Formula; Space group; Functional; Compression modulus [GPa]
Zr3PbO; Cmcm, #63; r2SCAN meta-GGA; 136